DFT results

Crystal & Symmetry & Theory & Result \\
\hline
Mn2MoGeC & Cmcm & r2SCAN & shear modulus 75 GPa; Young's modulus 194 GPa \\
AlPd3Mn2 & P2/m & r2SCAN & shear modulus 54.2 GPa; Young's modulus 145 GPa; Poisson ratio 0.34; density 8.67 g/cm³; hydrostatic bulk modulus 145 GPa; universal anisotropy index 2.6 \\